sodium disulfide (Pm-3m, #221) was studied in PBE, where its unit cell volume equals 39.36 Å³ and its number of atoms in the cell equals 2.
V4FeZn (P4/mmm) was studied in MACE-MPA-0 (machine-learned potential), where its unit cell volume (Z = 1) equals 80.59 Å³.
Within r2SCAN, ordered In0.25Ga0.25Al0.5Sb (P-42m, #111) is found to have a conventional cell volume (8 atoms) of 245.2 Å³.
Within LDA, ScSb3SeTe5 (Cm, #8) is found to have a cell volume of 583.3 Å³ and a number of formula units Z of 2.
Rh3Zn2In intermetallic (P4/mmm, #123) was studied in r2SCAN+D3(BJ), where its conventional cell volume (6 atoms) equals 84.63 Å³.
Within r2SCAN+rVV10, AlHSe (P3m1) is found to have a unit cell volume (3 atoms) of 63.48 Å³.
Within LDA, indium gallium magnesium oxide (InGaMgO4) (R3m, #160) is found to have a unit-cell volume (hexagonal axes) of 241.4 Å³ and a number of formula units Z of 3.
Within r2SCAN+rVV10, zinc cobalt telluride (Zn3CoTe5) (Pmn21, #31) is found to have a unit cell volume (72 atoms) of 1869 Å³ and a volume per atom of 25.96 Å³.
Within PBE+D3, cubic hafnium(IV) nitride (I-43d, #220) is found to have a unit-cell volume (28 atoms) of 297.9 Å³.
Within r2SCAN, L12 Pd3Pt is found to have a volume of the unit cell of 59.89 Å³ and a number of formula units Z of 1.
KCmW2O8 (C2/c, #15) was studied in r2SCAN, where its cell volume V equals 659.0 Å³ and its number of atoms in the cell equals 48.
InAl2Sn intermetallic (Fm-3m, #225) was studied in MS-PBEl, where its volume of the conventional unit cell equals 350.0 Å³ and its number of formula units Z equals 4.
Within SevenNet-l3i5 (machine-learned potential), barium tantalum titanium oxide (Ba3TaTi2O9) (Cmmm, #65) is found to have a cell volume (Z = 2) of 407.9 Å³.
Within r2SCAN, ThAgIn intermetallic (P63/mmc, #194) is found to have a unit cell volume of 148.1 Å³ and a number of formula units Z of 2.
Within r2SCAN, gallium arsenide is found to have a cell volume V of 181.9 Å³, a number of atoms in the cell of 8 and a volume per atom of 22.74 Å³.
Ta3W2Mo intermetallic (P3m1, #156) was studied in PBEsol, where its unit cell volume equals 98.62 Å³ and its number of formula units Z equals 1.